{"compound": "trigonal Ir-Ni compound Ir2Ni", "space_group": "P-3m1", "method": "PBEsol+DMFT", "electronic heat capacity coefficient γ [mJ/(mol K²)]": 10.116}
{"compound": "trigonal Co-Ni-Cu compound Co2NiCu3", "space_group": "P3m1", "method": "PBEsol+DMFT", "electronic heat capacity coefficient γ [mJ/(mol K²)]": 92.34}
{"compound": "Co3PtNi2", "space_group": "P3m1", "method": "PBEsol+DMFT", "electronic heat capacity coefficient γ [mJ/(mol K²)]": 97.02}
{"compound": "tetragonal VMoNi12InGa", "space_group": "I4mm", "method": "PBEsol+DMFT", "electronic heat capacity coefficient γ [mJ/(mol K²)]": 33.17}
{"compound": "Gd2MnFe2", "space_group": "Immm", "system": "at 2.5 GPa", "method": "PBEsol+DMFT", "electronic heat capacity coefficient γ [mJ/(mol K²)]": 22.465}
{"compound": "monoclinic niobium titanium oxide Nb2TiO6", "space_group": "C2/c", "method": "PBEsol+DMFT", "electronic heat capacity coefficient γ [mJ/(mol K²)]": 3.438}
{"compound": "tetragonal Hf-Ti-Rh-Ag compound HfTiRhAg3", "space_group": "P4mm", "method": "PBEsol+DMFT", "electronic heat capacity coefficient γ [mJ/(mol K²)]": 22.002}
{"compound": "PtRhB2", "space_group": "I-4m2", "system": "at 4.5 GPa", "method": "PBEsol+DMFT", "electronic heat capacity coefficient γ [mJ/(mol K²)]": 5.372}
{"compound": "VFeRhPt", "space_group": "Pmmm", "method": "PBEsol+DMFT", "electronic heat capacity coefficient γ [mJ/(mol K²)]": 21.384}
{"compound": "rhombohedral Sr-Pd-Pt compound Sr2PdPt", "space_group": "R3m", "system": "in the unit cell of Sr2PdCu", "method": "PBEsol+DMFT", "electronic heat capacity coefficient γ [mJ/(mol K²)]": 7.088}
{"compound": "orthorhombic Rh-Co-Ni compound RhCo2Ni", "space_group": "Pmm2", "system": "(001) plane strained biaxially by +0.75%", "method": "PBEsol+DMFT", "electronic heat capacity coefficient γ [mJ/(mol K²)]": 60.72}
{"compound": "hcp Fe", "space_group": "P63/mmc", "system": "+2.4% shear strain between [11-20] and [1-100]", "experiment": "unstrained Fe (Im-3m): Sommerfeld coefficient 5.02 mJ/(mol K²) (low-temperature linear term, rough value)", "method": "PBEsol+DMFT", "electronic heat capacity coefficient γ [mJ/(mol K²)]": 4.267}
{"compound": "hexagonal chromium iron boride CrFeB4", "space_group": "P6/mmm", "method": "PBEsol+DMFT", "electronic heat capacity coefficient γ [mJ/(mol K²)]": 29.514}
{"compound": "monoclinic ordered TaMo0.5W0.5SiC3", "space_group": "Cm", "method": "PBEsol+DMFT", "electronic heat capacity coefficient γ [mJ/(mol K²)]": 6.294}
{"compound": "orthorhombic Nb-Au compound NbAu", "space_group": "Cmme", "method": "PBEsol+DMFT", "electronic heat capacity coefficient γ [mJ/(mol K²)]": 3.460}
{"compound": "tetragonal Ti-Co-Al compound TiCoAl5", "space_group": "P4/mmm", "method": "PBEsol+DMFT", "electronic heat capacity coefficient γ [mJ/(mol K²)]": 7.161}